First-principles data

compound	symmetry	theory	result
Zr2Ir	Pnma	DFT (r2SCAN)	resistivity times mean free path along worst axis 24.6 ×10⁻¹⁶ Ω m²
ScMg5	Cmmm	DFT (r2SCAN)	resistivity times mean free path along worst axis 15.4 ×10⁻¹⁶ Ω m²
vanadium ditelluride	P-6m2, No. 187	r2SCAN+rVV10	resistivity times mean free path along worst axis 152 ×10⁻¹⁶ Ω m²; spin polarisation of current 6 %
Zr4PTe5	C2/m, No. 12	r2SCAN+rVV10	resistivity times mean free path along worst axis 177 ×10⁻¹⁶ Ω m²
Sc6WSb2	P-62m, No. 189	DFT (r2SCAN)	resistivity times mean free path along worst axis 133 ×10⁻¹⁶ Ω m²
La2Ni15Al2	R-3m, No. 166	DFT (r2SCAN)	resistivity times mean free path along worst axis 19.5 ×10⁻¹⁶ Ω m²; spin polarisation of current 44 %
LaGd2Mg3Ir3	Amm2, No. 38	DFT (r2SCAN)	resistivity times mean free path along worst axis 43.0 ×10⁻¹⁶ Ω m²
La2Ni4CuGa3	P-4m2, No. 115	DFT (r2SCAN)	resistivity times mean free path along worst axis 25.1 ×10⁻¹⁶ Ω m²
Zr12AuIn3	P4/mmm, No. 123	DFT (r2SCAN)	resistivity times mean free path along worst axis 19.5 ×10⁻¹⁶ Ω m²
ZrCuGa	Imm2, No. 44	DFT (r2SCAN)	resistivity times mean free path along worst axis 23.2 ×10⁻¹⁶ Ω m²
Au8In3Sn	Cm, No. 8	DFT (r2SCAN)	resistivity times mean free path along worst axis 19.4 ×10⁻¹⁶ Ω m²
Ti3S4	Cmmm, No. 65	DFT (r2SCAN)	resistivity times mean free path along worst axis 27.0 ×10⁻¹⁶ Ω m²; spin polarisation of current 2 %
CaPd5Si2	Immm, No. 71	DFT (r2SCAN)	resistivity times mean free path along worst axis 25.9 ×10⁻¹⁶ Ω m²
YMg4Pt5	P4/mmm	DFT (r2SCAN)	resistivity times mean free path along worst axis 15.6 ×10⁻¹⁶ Ω m²
Nb5Ga2Ge	I4/mcm, No. 140	DFT (r2SCAN)	resistivity times mean free path along worst axis 24.1 ×10⁻¹⁶ Ω m²
BaAu4Zn6	P-6m2, No. 187	DFT (r2SCAN)	resistivity times mean free path along worst axis 16.5 ×10⁻¹⁶ Ω m²
ZrTiMo	Imma, No. 74	DFT (r2SCAN)	resistivity times mean free path along worst axis 15.8 ×10⁻¹⁶ Ω m²
PdAuGa	P-62m, No. 189	DFT (r2SCAN)	resistivity times mean free path along worst axis 17.6 ×10⁻¹⁶ Ω m²
Ca2Pt3In5	Cmc2_1, No. 36	DFT (r2SCAN)	resistivity times mean free path along worst axis 43.6 ×10⁻¹⁶ Ω m²
Hf5O2	C2/c, No. 15	DFT (r2SCAN)	resistivity times mean free path along worst axis 55.5 ×10⁻¹⁶ Ω m²
Y2Pd15Ag2	R-3m, No. 166	DFT (r2SCAN)	resistivity times mean free path along worst axis 13.7 ×10⁻¹⁶ Ω m²
Cr3NiP2	Pmc2_1, No. 26	DFT (r2SCAN)	resistivity times mean free path along worst axis 45.1 ×10⁻¹⁶ Ω m²; spin polarisation of current 35 %
La4SiTe2S	P2/m, No. 10	r2SCAN+rVV10	resistivity times mean free path along worst axis 40.3 ×10⁻¹⁶ Ω m²
Sc4TiAl5	P4/mmm	DFT (r2SCAN)	resistivity times mean free path along worst axis 36.1 ×10⁻¹⁶ Ω m²